formula, space group, theory, remark, result
rhombohedral Ga3AlP2As2, R3m, r2SCAN+SOC, -, unit-cell volume (hexagonal axes) 516.6 Å³; number of formula units Z 3
rhombohedral Mg3Hg4Se2Te5, R3m, HSE06, -, "unit-cell volume (hexagonal axes, 42 atoms) 1366 Å³"
inverse perovskite La3InO, -, BEEF-vdW, -, conventional cell volume (5 atoms) 134.0 Å³
trigonal ordered CoPtSi0.5Ge0.5, P3m1, PET-OMat-S (machine-learned potential), -, conventional cell volume 83.98 Å³; number of atoms in the cell 6
Fe, I4/mmm, PET-OMat-S (machine-learned potential), doubtful, volume of the unit cell (2 atoms) 20.66 Å³; volume per atom 10.33 Å³
tetragonal Ba2LaTaO6, I4/m, SCAN+rVV10, -, cell volume V 319.3 Å³; number of formula units Z 2; volume per atom 15.96 Å³
cubic AgSn2, Fm-3m, HISS, -, unit-cell volume 304.3 Å³; number of formula units Z 4
NbMoN2, P-6m2, PET-OMAD-S (machine-learned potential), -, unit cell volume (4 atoms) 40.43 Å³
orthorhombic TaNbN2, Imm2, RPBE, -, unit cell volume 88.89 Å³; number of formula units Z 2
rhombohedral CaBi2S4, R-3m, r2SCAN, -, unit cell volume (hexagonal axes) 550.2 Å³; number of formula units Z 3
orthorhombic Zr4PdAg, Cmmm, HSE06, -, unit cell volume 248.1 Å³; number of formula units Z 2
Sr3TiSnO7, I4mm, PBEsol, -, volume of the unit cell 322.8 Å³; number of atoms in the cell 24; volume per atom 13.45 Å³
TiAlO3, Pnma, BEEF-vdW, -, conventional cell volume 186.4 Å³; number of atoms in the cell 20; volume per atom 9.320 Å³
orthorhombic Zr3Rh5, Cmcm, r2SCAN, -, cell volume 526.4 Å³; number of formula units Z 4; volume per atom 16.45 Å³
rhombohedral Hg2STe, R3m, Stillinger-Weber (force field), -, unit cell volume (hexagonal axes) 348.2 Å³; number of formula units Z 3
cubic LiTiRhPb, F-43m, rVV10, -, cell volume (Z = 4) 267.6 Å³